crystal & symmetry & method & remark & net magnetic moment per f.u. [μ_B] \\
\hline
CaYb$_{2}$I$_{6}$ & P4$_{2}$/m & DFT (r2SCAN) & - & 0.00 \\
CaBPO$_{5}$ & P3$_{1}$21 & DFT (r2SCAN) & - & 0.00 \\
Ta$_{2}$CoMo$_{6}$ & C2/m & hybrid DFT (HSE06) & another spin order may be lower & 2.40 \\
CdGeN2 & Pna21 & DFT (r2SCAN) & - & 0.00 \\
η-Fe$_{5}$Si$_{3}$ & - & DFT (r2SCAN) & - & 0.00 \\
CeNiZn & P$\bar{6}$2m & DFT (r2SCAN) & - & 0.44 \\
Ba2Sr2Ni8V8O31F & P1 & r²SCAN+U & the magnetic order is undecided & 3.00 \\
Ba$_{3}$Sb$_{2}$P & P$\bar{6}$2m & DFT (r2SCAN) & - & 0.00 \\
NaNi3Te2O12 & P-3 & DFT (r2SCAN) & the magnetic order is undecided & 3.00 \\
CaVPbO$_{5}$ & C2/m & PBE+U & - & 0.00 \\
Na$_{3}$AsS$_{3}$ & P2$_{1}$3 & r²SCAN+rVV10 & - & 0.00 \\
ScTiGa$_{2}$ & P4/mmm & DFT (r2SCAN) & - & 0.00 \\
Hf$_{4}$Mo$_{4}$Re$_{3}$Cu & P3m1 & DFT (r2SCAN) & - & 0.00 \\
MnFe$_{3}$ & P4/mmm & revPBE & other calculations of this phase find no net moment & 7.31 \\
Nd$_{3}$SnN & Pm$\bar{3}$m & DFT (r2SCAN) & other calculations of this phase find no net moment & 10.76 \\
CeVAsO & P4/nmm & DFT (r2SCAN) & - & 0.03 \\